{"formula": "germanium(IV) sulfate", "sg": "No. 15", "case": "electron transport", "xc": "r2SCAN + spin-orbit coupling", "thermopower at 900 K for a doping level of 1e+18 cm⁻³ [uV/K]": -677, "thermopower at 900 K for a doping level of 1e+19 cm⁻³ [uV/K]": -480, "thermopower at 900 K for a doping level of 1e+20 cm⁻³ [uV/K]": -286, "thermopower at 900 K for a doping level of 1e+21 cm⁻³ [uV/K]": -122}
{"formula": "niobium dioxyfluoride", "sg": "No. 46", "case": "p-type carriers", "xc": "HSE06 + spin-orbit coupling", "thermopower at 900 K for a doping level of 1e+18 cm⁻³ [uV/K]": 839, "thermopower at 900 K for a doping level of 1e+19 cm⁻³ [uV/K]": 640, "thermopower at 900 K for a doping level of 1e+20 cm⁻³ [uV/K]": 442, "thermopower at 900 K for a doping level of 1e+21 cm⁻³ [uV/K]": 245}
{"formula": "double perovskite LiLa2SbO6", "case": "electron transport", "xc": "HSE06 + spin-orbit coupling", "thermopower at 900 K for a doping level of 1e+18 cm⁻³ [uV/K]": -608, "thermopower at 900 K for a doping level of 1e+19 cm⁻³ [uV/K]": -410, "thermopower at 900 K for a doping level of 1e+20 cm⁻³ [uV/K]": -219, "thermopower at 900 K for a doping level of 1e+21 cm⁻³ [uV/K]": -77}
{"formula": "Ba4BiInO8", "sg": "Cmmm", "case": "electrons", "xc": "r2SCAN + spin-orbit coupling", "thermopower at 900 K for a doping level of 1e+18 cm⁻³ [uV/K]": -578, "thermopower at 900 K for a doping level of 1e+19 cm⁻³ [uV/K]": -382, "thermopower at 900 K for a doping level of 1e+20 cm⁻³ [uV/K]": -197, "thermopower at 900 K for a doping level of 1e+21 cm⁻³ [uV/K]": -76}
{"formula": "Hf3SiO8", "sg": "I-42m", "case": "electrons", "xc": "r2SCAN + spin-orbit coupling", "thermopower at 900 K for a doping level of 1e+18 cm⁻³ [uV/K]": -837, "thermopower at 900 K for a doping level of 1e+19 cm⁻³ [uV/K]": -639, "thermopower at 900 K for a doping level of 1e+20 cm⁻³ [uV/K]": -441, "thermopower at 900 K for a doping level of 1e+21 cm⁻³ [uV/K]": -246}
{"formula": "YSc3O6", "sg": "Ia-3", "case": "holes", "xc": "HSE06 + spin-orbit coupling", "thermopower at 900 K for a doping level of 1e+18 cm⁻³ [uV/K]": 814, "thermopower at 900 K for a doping level of 1e+19 cm⁻³ [uV/K]": 616, "thermopower at 900 K for a doping level of 1e+20 cm⁻³ [uV/K]": 417, "thermopower at 900 K for a doping level of 1e+21 cm⁻³ [uV/K]": 218}
{"formula": "barium zirconium borate", "sg": "No. 167", "case": "electron transport", "xc": "r2SCAN + spin-orbit coupling", "thermopower at 900 K for a doping level of 1e+18 cm⁻³ [uV/K]": -714, "thermopower at 900 K for a doping level of 1e+19 cm⁻³ [uV/K]": -516, "thermopower at 900 K for a doping level of 1e+20 cm⁻³ [uV/K]": -321, "thermopower at 900 K for a doping level of 1e+21 cm⁻³ [uV/K]": -146}
{"formula": "barium tin oxide Ba2Sn3O8", "sg": "No. 12", "case": "p-type carriers", "xc": "HSE06 + spin-orbit coupling", "thermopower at 900 K for a doping level of 1e+18 cm⁻³ [uV/K]": 768, "thermopower at 900 K for a doping level of 1e+19 cm⁻³ [uV/K]": 570, "thermopower at 900 K for a doping level of 1e+20 cm⁻³ [uV/K]": 372, "thermopower at 900 K for a doping level of 1e+21 cm⁻³ [uV/K]": 181}
{"formula": "Bi2Cu2O2TeS", "sg": "No. 99", "case": "p-type carriers", "xc": "r2SCAN + spin-orbit coupling", "remark": "The undoped crystal's own electrons and holes change the coefficient by 10 μV/K or more up to 10²⁰ per cm³ at 300 K, up to 10²⁰ at 600 K and up to 10²¹ at 900 K, and the second set's often at heavier doping and lower temperature too. Those values hang on the gap, and on giving electrons and holes the same relaxation time. r2SCAN usually makes a gap too narrow. HSE06 gives these bands a gap of 0.27 eV", "thermopower at 900 K for a doping level of 1e+19 cm⁻³ [uV/K]": 11, "thermopower at 900 K for a doping level of 1e+20 cm⁻³ [uV/K]": 65, "thermopower at 900 K for a doping level of 1e+21 cm⁻³ [uV/K]": 134}
{"formula": "BaLaCuSeS2", "sg": "No. 63", "case": "electron transport", "xc": "HSE06 + spin-orbit coupling", "thermopower at 900 K for a doping level of 1e+18 cm⁻³ [uV/K]": -578, "thermopower at 900 K for a doping level of 1e+19 cm⁻³ [uV/K]": -381, "thermopower at 900 K for a doping level of 1e+20 cm⁻³ [uV/K]": -192}
{"formula": "magnesium mercury cadmium sulfide Mg2HgCdS4", "sg": "No. 121", "case": "p-type carriers", "xc": "r2SCAN + spin-orbit coupling", "thermopower at 900 K for a doping level of 1e+18 cm⁻³ [uV/K]": 772, "thermopower at 900 K for a doping level of 1e+19 cm⁻³ [uV/K]": 574, "thermopower at 900 K for a doping level of 1e+20 cm⁻³ [uV/K]": 377, "thermopower at 900 K for a doping level of 1e+21 cm⁻³ [uV/K]": 193}
{"formula": "Ba2GaSbO", "sg": "No. 11", "case": "p-type carriers", "xc": "HSE06 + spin-orbit coupling", "thermopower at 900 K for a doping level of 1e+18 cm⁻³ [uV/K]": -68, "thermopower at 900 K for a doping level of 1e+19 cm⁻³ [uV/K]": 301, "thermopower at 900 K for a doping level of 1e+20 cm⁻³ [uV/K]": 243, "thermopower at 900 K for a doping level of 1e+21 cm⁻³ [uV/K]": 69}
{"formula": "LaSnSbO6", "sg": "P312", "case": "electrons", "xc": "r2SCAN + spin-orbit coupling", "thermopower at 900 K for a doping level of 1e+18 cm⁻³ [uV/K]": -540, "thermopower at 900 K for a doping level of 1e+19 cm⁻³ [uV/K]": -344, "thermopower at 900 K for a doping level of 1e+20 cm⁻³ [uV/K]": -161}
{"formula": "calcium pyrophosphate", "sg": "No. 14", "case": "electron transport", "xc": "r2SCAN + spin-orbit coupling", "thermopower at 900 K for a doping level of 1e+18 cm⁻³ [uV/K]": -552, "thermopower at 900 K for a doping level of 1e+19 cm⁻³ [uV/K]": -354, "thermopower at 900 K for a doping level of 1e+20 cm⁻³ [uV/K]": -168}
{"formula": "HgGeS", "sg": "No. 59", "case": "electron transport", "xc": "HSE06 + spin-orbit coupling", "thermopower at 900 K for a doping level of 1e+18 cm⁻³ [uV/K]": -10, "thermopower at 900 K for a doping level of 1e+19 cm⁻³ [uV/K]": -12, "thermopower at 900 K for a doping level of 1e+20 cm⁻³ [uV/K]": -27, "thermopower at 900 K for a doping level of 1e+21 cm⁻³ [uV/K]": -77}
{"formula": "NbSbO4", "sg": "No. 52", "case": "electron transport", "xc": "HSE06 + spin-orbit coupling", "thermopower at 900 K for a doping level of 1e+18 cm⁻³ [uV/K]": -765, "thermopower at 900 K for a doping level of 1e+19 cm⁻³ [uV/K]": -567, "thermopower at 900 K for a doping level of 1e+20 cm⁻³ [uV/K]": -369, "thermopower at 900 K for a doping level of 1e+21 cm⁻³ [uV/K]": -184}
{"formula": "Bi2Ge2Te5", "sg": "No. 160", "case": "electron transport", "xc": "HSE06 + spin-orbit coupling", "thermopower at 900 K for a doping level of 1e+18 cm⁻³ [uV/K]": -20, "thermopower at 900 K for a doping level of 1e+19 cm⁻³ [uV/K]": -23, "thermopower at 900 K for a doping level of 1e+20 cm⁻³ [uV/K]": -59, "thermopower at 900 K for a doping level of 1e+21 cm⁻³ [uV/K]": -96}
{"formula": "lutetium oxyiodide", "sg": "No. 129", "case": "p-type carriers", "xc": "HSE06 + spin-orbit coupling", "thermopower at 900 K for a doping level of 1e+18 cm⁻³ [uV/K]": 786, "thermopower at 900 K for a doping level of 1e+19 cm⁻³ [uV/K]": 587, "thermopower at 900 K for a doping level of 1e+20 cm⁻³ [uV/K]": 390, "thermopower at 900 K for a doping level of 1e+21 cm⁻³ [uV/K]": 195}
{"formula": "trechmannite AgAsS2", "case": "p-type carriers", "xc": "r2SCAN + spin-orbit coupling", "thermopower at 900 K for a doping level of 1e+18 cm⁻³ [uV/K]": 789, "thermopower at 900 K for a doping level of 1e+19 cm⁻³ [uV/K]": 592, "thermopower at 900 K for a doping level of 1e+20 cm⁻³ [uV/K]": 394, "thermopower at 900 K for a doping level of 1e+21 cm⁻³ [uV/K]": 192}
{"formula": "BYNO", "sg": "No. 87", "case": "electron transport", "xc": "r2SCAN + spin-orbit coupling", "thermopower at 900 K for a doping level of 1e+18 cm⁻³ [uV/K]": -775, "thermopower at 900 K for a doping level of 1e+19 cm⁻³ [uV/K]": -577, "thermopower at 900 K for a doping level of 1e+20 cm⁻³ [uV/K]": -378, "thermopower at 900 K for a doping level of 1e+21 cm⁻³ [uV/K]": -183}
{"formula": "HoWO4Cl", "sg": "C2/m", "case": "electrons", "xc": "HSE06 hybrid DFT", "thermopower at 900 K for a doping level of 1e+18 cm⁻³ [uV/K]": -667, "thermopower at 900 K for a doping level of 1e+19 cm⁻³ [uV/K]": -469, "thermopower at 900 K for a doping level of 1e+20 cm⁻³ [uV/K]": -274, "thermopower at 900 K for a doping level of 1e+21 cm⁻³ [uV/K]": -106}
{"formula": "scandium(III) telluride", "sg": "No. 148", "case": "p-type carriers", "xc": "HSE06 + spin-orbit coupling", "thermopower at 900 K for a doping level of 1e+18 cm⁻³ [uV/K]": 220, "thermopower at 900 K for a doping level of 1e+19 cm⁻³ [uV/K]": 277, "thermopower at 900 K for a doping level of 1e+20 cm⁻³ [uV/K]": 144}
{"formula": "In5SnSb3Te", "sg": "No. 1", "case": "p-type carriers", "xc": "HSE06 + spin-orbit coupling", "thermopower at 900 K for a doping level of 1e+18 cm⁻³ [uV/K]": -65, "thermopower at 900 K for a doping level of 1e+19 cm⁻³ [uV/K]": 157, "thermopower at 900 K for a doping level of 1e+20 cm⁻³ [uV/K]": 189, "thermopower at 900 K for a doping level of 1e+21 cm⁻³ [uV/K]": 69}
{"formula": "Sr3BN3", "sg": "P4/mmm", "case": "holes", "xc": "r2SCAN + spin-orbit coupling", "remark": "The undoped crystal's own electrons and holes change the coefficient by 10 μV/K or more up to 10¹⁸ per cm³ at 900 K, and the second set's often at heavier doping and lower temperature too. Those values hang on the gap, and on giving electrons and holes the same relaxation time. r2SCAN usually makes a gap too narrow. HSE06 gives these bands a gap of 1.30 eV", "thermopower at 900 K for a doping level of 1e+18 cm⁻³ [uV/K]": 351, "thermopower at 900 K for a doping level of 1e+19 cm⁻³ [uV/K]": 488, "thermopower at 900 K for a doping level of 1e+20 cm⁻³ [uV/K]": 296, "thermopower at 900 K for a doping level of 1e+21 cm⁻³ [uV/K]": 110}